orthorhombic Al1 Fe1 Ga1 in Fdd2 | SOGGA | cell volume: 298.9 Å³ | number of atoms in the cell: 24